crystal; symmetry; case; lab value; functional; result
Ge2Mn2Y; I4/mmm, tetragonal; -; -; r²SCAN; "saturation magnetization 0.00 T; spin polarization ratio at the Fermi energy (absolute value) 0.0 %; magnetic energy difference ΔE = E_other − EFM (lowest-energy other order) -54 meV per magnetic atom"
AlCuRu; F-43m, cubic; -; -; GGA-PBEsol; "aggregate compressional wave velocity VP 4.994 km/s; transverse acoustic velocity vT in polycrystalline form 1.431 km/s; elastic Debye temperature θD 198.3 K"
S2SnZn; Pnma, orthorhombic; -; -; HSE; computed bandgap energy 2.23 eV
AlCd2LiS4; P-3m1, trigonal; -; -; HSEsol; average volume per atom 19.6 Å³ per atom
rock-salt CaO; Fm-3m, cubic; +0.8% axial strain in the [111] direction; unstrained CaO (NaCl structure, Fm-3m): smallest direct gap 6.88 eV (2 K, at X); LDA; computed min. direct gap 3.828 eV
PtRu2; P-3m1, trigonal; -; -; LDA+SOC; "DOS within ~0.2 eV of EF 1.024 states/eV per atom; average vF 5.023 10⁵ m/s"
Ru2CuAl; Pmm2; -; -; GGA-PBEsol; "lowest Γ-point phonon frequency excluding acoustic modes (imaginary reported as negative) 98.38 cm⁻¹; electron-phonon interaction constant lambda 0.507; electronic mean free path at T = 300 K 3.620 nm"
CsF4IO2; P-1, triclinic; -; -; r2SCAN+rVV10; computed bandgap energy 3.43 eV